Formula & Symmetry & System & Theory & Result & experimental value \\
\hline
GaAl5P6 & P-4m2 & - & r2SCAN meta-GGA & average lattice thermal conductivity at 300 K 51.94 W/m·K; lattice contribution to the thermal conductivity normal to the c axis at 300 K 60.66 W/m·K; lattice thermal conductivity parallel to c (300 K) 34.52 W/m·K; average κ_L at 300 K (isotopically pure) 52.61 W/m·K & - \\
InGaB2N4 & I-42m & at 4.5 GPa & PET-OMAD-S (machine-learned potential) & average lattice thermal conductivity at 300 K 41.28 W/m·K; lattice contribution to the thermal conductivity normal to the c axis at 300 K 41.92 W/m·K; lattice thermal conductivity parallel to c (300 K) 39.99 W/m·K; average κ_L at 300 K (isotopically pure) 42.14 W/m·K & - \\
half-Heusler lithium zinc arsenide & - & - & DFT (PBEsol) & average lattice thermal conductivity at 300 K 6.778 W/m·K; average κ_L at 300 K (isotopically pure) 6.948 W/m·K & - \\
trigonal BaSr2S3 & P-3m1 & - & PET-OMat-S (machine-learned potential) & average lattice thermal conductivity at 300 K 4.196 W/m·K; lattice contribution to the thermal conductivity normal to the c axis at 300 K 4.381 W/m·K; lattice thermal conductivity parallel to c (300 K) 3.828 W/m·K; average κ_L at 300 K (isotopically pure) 4.217 W/m·K & - \\
orthorhombic Ga3B2As5 & Imm2 & - & PET-MAD-S 1.6+D3(BJ) (machine-learned potential) & average lattice thermal conductivity at 300 K 37.28 W/m·K; average κ_L at 300 K (isotopically pure) 38.28 W/m·K & - \\
orthorhombic SiC (silicon carbide) & Imm2 & biaxially strained by +1.6% in the (100) plane & PET-OMat-S (machine-learned potential) & average lattice thermal conductivity at 300 K 192.2 W/m·K; average κ_L at 300 K (isotopically pure) 207.8 W/m·K & unstrained SiC (phase not stated): thermal conductivity = 4.9 W/(cm K) (300 K) \\
trigonal ordered Mg0.25Cd0.75Se & P3m1 & - & PET-OMat-S (machine-learned potential) & average lattice thermal conductivity at 300 K 5.675 W/m·K; lattice contribution to the thermal conductivity normal to the c axis at 300 K 6.096 W/m·K; lattice thermal conductivity parallel to c (300 K) 4.831 W/m·K; average κ_L at 300 K (isotopically pure) 5.811 W/m·K & - \\
rock salt magnesium sulfide & - & - & DFT (PBEsol) & average lattice thermal conductivity at 300 K 18.22 W/m·K; average κ_L at 300 K (isotopically pure) 19.18 W/m·K & - \\